cubic BaSrSi (F-43m, #216) by RPA@r2SCAN → ΔHf -0.38 eV per atom
orthorhombic Nb3CoN (Cmcm, #63) by r²SCAN → NN Nb–N separation 2.16 angstrom, NN Nb–Co separation 2.54 angstrom
tetragonal Ba2Ni4Ga3Si (P-4m2, #115) by r²SCAN → ΔHf -0.32 eV per atom
rhombohedral Sc4NiCu2Ag (R-3m, #166) by r²SCAN (remark: metallic, and in good metals electrons carry most of the heat) → bulk/shear modulus ratio 2.57, speed of longitudinal sound waves 5.14 km/s, transverse acoustic velocity 2.60 km/s, mean acoustic wave velocity 2.92 km/s, Debye temperature (ΘD) 335 K, minimum lattice contribution to the thermal conductivity 0.86 W/m-K
tetragonal ordered Au2Te0.5Se2.5 (I4/m, #87) by HSE06 (remark: doubtful: it includes the strain energy of another functional's geometry) → ΔHf 0.13 eV per atom
orthorhombic ordered Ge0.5Si0.5 (Pmma, #51), T = 600 K by r²SCAN → 50% thermal conductivity accumulation frequency at 100 nm grain size 102 cm⁻¹, 90% thermal conductivity accumulation frequency at 100 nm grain size 224 cm⁻¹
monoclinic Y4CNSe2 (P2/m, #10) by r²SCAN → density of states at the Fermi energy 0.25 per eV per atom
hexagonal neptunium(III) fluoride (P63/mmc, #194) by r²SCAN (remark: doubtful) → electronic density of states near the Fermi level (within about 0.2 eV) 1.364 states/eV per atom, spin polarisation in the vicinity of the Fermi level 100 %
Cu2CdTe3O8Cl2 (P2/c) by r2SCAN+U+rVV10 → Cu-projected spin moment magnitude from a calculation with spin-orbit coupling 0.70 Bohr magnetons
rhombohedral ordered BeSe0.5S0.5 (R3m, #160) by HSE06 → volume per atom 15.6 Å^3/atom
triclinic C19H12O2S (P-1, #2) by r2SCAN+rVV10 → S 3p orbital occupancy per atom 3.8, centroid of the occupied S 3p PDOS (E_VBM = 0) -3.89 eV
rhombohedral Na3PtGa3O8 (R-3m, #166) by r²SCAN → O 2p orbital occupancy per atom 5.0, centroid of the occupied O 2p PDOS (E_VBM = 0) -2.72 eV
monoclinic MgAlO(PO4) (P21/c, #14) by r²SCAN → εs 5.4
monoclinic Mg4Ir2In5 (P2/m, #10) by r²SCAN (remark: metallic, and in good metals electrons carry most of the heat) → bulk/shear modulus ratio 2.39, speed of longitudinal sound waves 3.45 km/s, transverse acoustic velocity 1.79 km/s, mean acoustic wave velocity 2.00 km/s, Debye temperature (ΘD) 217 K, minimum lattice contribution to the thermal conductivity 0.52 W/m-K
wurtzite-stannite Ag2ZnGeS4 by r²SCAN (remark: signs depend on the cell's orientation) → electronic contribution to the Pockels coefficient r33 -2.66 pm/V, electronic contribution to the Pockels coefficient r23 1.11 pm/V, electronic contribution to the Pockels coefficient r42 1.08 pm/V, electronic contribution to the Pockels coefficient r51 0.07 pm/V, electronic contribution to the Pockels coefficient r13 0.08 pm/V
Nb2Rh2B3 (Pnma) by r²SCAN → ρ 8.71 g/cm3, E_compound − E_competing phases 144 meV atom⁻¹, cohesive energy (E_coh) 6.59 eV per atom, total DOS at the Fermi energy 0.43 per eV per atom